## AuCu (C2/m)
r2SCAN meta-GGA results
N(E) within ~0.4 eV of EF: 0.282 states/eV per atom

## V₄Cr₃Ir (P4/mmm), hafnium incorporated on the vanadium sublattice (Hf_V), site fraction 1/16
HSE06 hybrid DFT results
N(E) within ~0.4 eV of EF: 0.464 states/eV per atom

## CaCuP (P6₃/mmc), germanium incorporated on the phosphorus sublattice (Ge_P), 12.5% Ge doping
GGA-PBEsol results
remark: doubtful: the average over energy may be far from the value at the Fermi level itself, and can even change the other way
N(E) within ~0.4 eV of EF: 0.153 states/eV per atom

## Mg₂PtGaO₆ (R3), neutral missing oxygen atom (v_O) (site 2 of 2), supercell of 40 atoms
r2SCAN+D3(BJ) results
N(E) within ~0.4 eV of EF: 0.368 states/eV per atom